Simulation summary

DFT-r2SCAN predicts that Ti3Cu2Ga (P4/mmm) has an intraband plasma frequency of 4.25 eV, a v_F,rms of 4.15 ×10⁵ m/s, a ρλ of 11.8 ×10⁻¹⁶ Ω m², a lowest Drude plasma frequency of 2.48 eV, a largest principal plasma frequency of 4.89 eV and a resistivity scaling figure of merit ρλ for the best axis of 8.68 ×10⁻¹⁶ Ω m².

DFT-r2SCAN predicts that Co5NiPt4 (Pmmm, #47) has an intraband plasma frequency of 5.63 eV, a v_F,rms of 4.98 ×10⁵ m/s, a ρλ of 9.90 ×10⁻¹⁶ Ω m², a lowest Drude plasma frequency of 5.06 eV, a largest principal plasma frequency of 6.50 eV and a resistivity scaling figure of merit ρλ for the best axis of 6.61 ×10⁻¹⁶ Ω m².

DFT-r2SCAN gives Pd2AgAu3 (P4/mmm, #123) an intraband plasma frequency of 6.62 eV, a v_F,rms of 8.37 ×10⁵ m/s, a ρλ of 10.3 ×10⁻¹⁶ Ω m², a lowest Drude plasma frequency of 5.97 eV, a largest principal plasma frequency of 6.93 eV and a resistivity scaling figure of merit ρλ for the best axis of 8.86 ×10⁻¹⁶ Ω m².

DFT-r2SCAN predicts that SrAu2In4 (Cmmm) has an intraband plasma frequency of 5.83 eV, a v_F,rms of 10.0 ×10⁵ m/s, a ρλ of 15.4 ×10⁻¹⁶ Ω m², a lowest Drude plasma frequency of 4.30 eV, a largest principal plasma frequency of 6.70 eV and a resistivity scaling figure of merit ρλ for the best axis of 12.4 ×10⁻¹⁶ Ω m².

DFT-r2SCAN gives Ag4S2F3 (C2/c, #15) an intraband plasma frequency of 1.75 eV, a v_F,rms of 2.83 ×10⁵ m/s, a ρλ of 47.7 ×10⁻¹⁶ Ω m², a lowest Drude plasma frequency of 0.48 eV, a largest principal plasma frequency of 2.18 eV and a resistivity scaling figure of merit ρλ for the best axis of 32.0 ×10⁻¹⁶ Ω m².

DFT-r2SCAN gives calcium tetraboride (CaB4) (P4/mbm, #127) an intraband plasma frequency of 2.75 eV, a v_F,rms of 4.73 ×10⁵ m/s, a ρλ of 32.9 ×10⁻¹⁶ Ω m², a lowest Drude plasma frequency of 2.54 eV, a largest principal plasma frequency of 3.12 eV and a resistivity scaling figure of merit ρλ for the best axis of 25.9 ×10⁻¹⁶ Ω m².

DFT-r2SCAN gives VFeAs2 (Pmc21, #26) an intraband plasma frequency of 0.97 eV, a v_F,rms of 1.18 ×10⁵ m/s, a ρλ of 71.9 ×10⁻¹⁶ Ω m², a lowest Drude plasma frequency of 0.53 eV, a largest principal plasma frequency of 1.21 eV and a resistivity scaling figure of merit ρλ for the best axis of 49.6 ×10⁻¹⁶ Ω m².

DFT-r2SCAN gives YZr2Ni9 (P4/mmm, #123) an intraband plasma frequency of 3.31 eV, a v_F,rms of 4.63 ×10⁵ m/s, a ρλ of 27.7 ×10⁻¹⁶ Ω m², a lowest Drude plasma frequency of 3.00 eV, a largest principal plasma frequency of 3.45 eV and a resistivity scaling figure of merit ρλ for the best axis of 25.6 ×10⁻¹⁶ Ω m².

DFT-r2SCAN gives CaLa2Y6 (P-1) an intraband plasma frequency of 1.08 eV, a v_F,rms of 1.27 ×10⁵ m/s, a ρλ of 59.2 ×10⁻¹⁶ Ω m², a lowest Drude plasma frequency of 0.96 eV, a largest principal plasma frequency of 1.20 eV and a resistivity scaling figure of merit ρλ for the best axis of 48.4 ×10⁻¹⁶ Ω m².

DFT-r2SCAN gives LaMgPt2Si2 (P-3m1, #164) an intraband plasma frequency of 5.15 eV, a v_F,rms of 6.50 ×10⁵ m/s, a ρλ of 12.7 ×10⁻¹⁶ Ω m², a lowest Drude plasma frequency of 3.36 eV, a largest principal plasma frequency of 5.85 eV and a resistivity scaling figure of merit ρλ for the best axis of 10.4 ×10⁻¹⁶ Ω m².

r²SCAN+rVV10 gives AgBi2S4 (Fd-3m, #227) an intraband plasma frequency of 1.55 eV, a v_F,rms of 2.18 ×10⁵ m/s and a ρλ of 50.2 ×10⁻¹⁶ Ω m².

DFT-r2SCAN predicts that CaRh2Sn2 (I4/mmm, #139) has an intraband plasma frequency of 4.10 eV, a v_F,rms of 6.49 ×10⁵ m/s, a ρλ of 19.8 ×10⁻¹⁶ Ω m², a lowest Drude plasma frequency of 3.61 eV, a largest principal plasma frequency of 4.94 eV and a resistivity scaling figure of merit ρλ for the best axis of 15.6 ×10⁻¹⁶ Ω m².

DFT-r2SCAN gives Ni7P4 (P-6m2, #187) an intraband plasma frequency of 3.24 eV, a v_F,rms of 2.57 ×10⁵ m/s, a ρλ of 15.2 ×10⁻¹⁶ Ω m², a lowest Drude plasma frequency of 3.07 eV, a largest principal plasma frequency of 3.56 eV and a resistivity scaling figure of merit ρλ for the best axis of 12.3 ×10⁻¹⁶ Ω m².

DFT-r2SCAN predicts that Sr2Rh5Si4 (Fmmm, #69) has an intraband plasma frequency of 3.96 eV, a v_F,rms of 4.72 ×10⁵ m/s, a ρλ of 16.3 ×10⁻¹⁶ Ω m², a lowest Drude plasma frequency of 2.57 eV, a largest principal plasma frequency of 5.72 eV and a resistivity scaling figure of merit ρλ for the best axis of 8.78 ×10⁻¹⁶ Ω m².

DFT-r2SCAN predicts that MgRu2Sn (Fm-3m, #225) has an intraband plasma frequency of 6.48 eV, a v_F,rms of 5.54 ×10⁵ m/s, a ρλ of 7.07 ×10⁻¹⁶ Ω m² and a transport spin polarisation of -7 %.

DFT-r2SCAN gives Au4Zn (I4/m, #87) an intraband plasma frequency of 8.68 eV, a v_F,rms of 13.3 ×10⁵ m/s, a ρλ of 8.79 ×10⁻¹⁶ Ω m², a lowest Drude plasma frequency of 8.48 eV, a largest principal plasma frequency of 8.77 eV and a resistivity scaling figure of merit ρλ for the best axis of 8.57 ×10⁻¹⁶ Ω m².

DFT-r2SCAN predicts that ScRh3 (I4/mmm, #139) has an intraband plasma frequency of 4.16 eV, a v_F,rms of 3.71 ×10⁵ m/s, a ρλ of 11.6 ×10⁻¹⁶ Ω m², a lowest Drude plasma frequency of 2.84 eV, a largest principal plasma frequency of 4.69 eV and a resistivity scaling figure of merit ρλ for the best axis of 9.43 ×10⁻¹⁶ Ω m².

DFT-r2SCAN gives CoPd6Cu (P4/mmm, #123) an intraband plasma frequency of 5.93 eV, a v_F,rms of 4.17 ×10⁵ m/s, a ρλ of 7.67 ×10⁻¹⁶ Ω m², a lowest Drude plasma frequency of 5.56 eV, a largest principal plasma frequency of 6.11 eV and a resistivity scaling figure of merit ρλ for the best axis of 7.13 ×10⁻¹⁶ Ω m².

DFT-r2SCAN gives La2MgZn (P4/mmm, #123) an intraband plasma frequency of 3.47 eV, a v_F,rms of 4.04 ×10⁵ m/s, a ρλ of 18.1 ×10⁻¹⁶ Ω m², a lowest Drude plasma frequency of 3.21 eV, a largest principal plasma frequency of 3.93 eV and a resistivity scaling figure of merit ρλ for the best axis of 14.0 ×10⁻¹⁶ Ω m².

DFT-r2SCAN gives Mg4PdPt15 (P4/mmm, #123) an intraband plasma frequency of 4.96 eV, a v_F,rms of 4.03 ×10⁵ m/s, a ρλ of 9.02 ×10⁻¹⁶ Ω m², a lowest Drude plasma frequency of 4.48 eV, a largest principal plasma frequency of 5.18 eV and a resistivity scaling figure of merit ρλ for the best axis of 8.17 ×10⁻¹⁶ Ω m².

DFT-r2SCAN predicts that Zr4NiCu (Cmmm) has an intraband plasma frequency of 3.30 eV, a v_F,rms of 3.78 ×10⁵ m/s, a ρλ of 18.4 ×10⁻¹⁶ Ω m², a lowest Drude plasma frequency of 3.18 eV, a largest principal plasma frequency of 3.40 eV and a resistivity scaling figure of merit ρλ for the best axis of 17.6 ×10⁻¹⁶ Ω m².

DFT-r2SCAN gives Ba3AgAu2 (Cmmm, #65) an intraband plasma frequency of 4.81 eV, a v_F,rms of 5.82 ×10⁵ m/s, a ρλ of 13.1 ×10⁻¹⁶ Ω m², a lowest Drude plasma frequency of 4.35 eV, a largest principal plasma frequency of 5.04 eV and a resistivity scaling figure of merit ρλ for the best axis of 11.8 ×10⁻¹⁶ Ω m².

DFT-r2SCAN predicts that La2Ni3PdSi4 (P-4m2, #115) has an intraband plasma frequency of 4.28 eV, a v_F,rms of 4.42 ×10⁵ m/s, a ρλ of 12.4 ×10⁻¹⁶ Ω m², a lowest Drude plasma frequency of 2.91 eV, a largest principal plasma frequency of 4.82 eV and a resistivity scaling figure of merit ρλ for the best axis of 9.93 ×10⁻¹⁶ Ω m².

DFT-r2SCAN gives Hf4AlSi (I422, #97) an intraband plasma frequency of 3.25 eV, a v_F,rms of 3.52 ×10⁵ m/s, a ρλ of 17.4 ×10⁻¹⁶ Ω m², a lowest Drude plasma frequency of 2.91 eV, a largest principal plasma frequency of 3.85 eV and a resistivity scaling figure of merit ρλ for the best axis of 12.3 ×10⁻¹⁶ Ω m².